Calculated properties

C₉H₁₁NO₄S (space group P2₁, no. 4) / r²SCAN+rVV10 / EFG V_zz (N) -10.2 ×10²¹ V/m² / nitrogen electric field gradient (EFG) asymmetry parameter 0.34 / absolute value of the nuclear quadrupole coupling constant of nitrogen 5.03 MHz / highest nuclear quadrupole resonance frequency of nitrogen 4.20 MHz / EFG V_zz (S) 3.63 ×10²¹ V/m² / sulfur electric field gradient (EFG) asymmetry parameter 0.10
Ge₃InNi₄Sr₂ (space group P4̄m2, no. 115) / r²SCAN / EFG V_zz (Sr) 1.94 ×10²¹ V/m² / strontium electric field gradient (EFG) asymmetry parameter 0.45 / absolute value of the nuclear quadrupole coupling constant of strontium 14.3 MHz / highest nuclear quadrupole resonance frequency of strontium 2.35 MHz / EFG V_zz (In) -7.06 ×10²¹ V/m² / indium electric field gradient (EFG) asymmetry parameter 0.00
Ba2MgAg4Al3 (space group P-4m2) / r²SCAN / electronic DOS at the Fermi energy 0.73 per eV per atom
K₃Ge(OH)S₃·H₂O (space group P1̄, no. 2), antisite oxygen on the sulfur sublattice (OS), site 2i at 0.16 0.89 0.74, in equilibrium with the phases into which the crystal would decompose / r²SCAN with HSE06 band edges (remark: further charges may be stable) / E_f(q = 0, E_F = E_VBM) 0.36 eV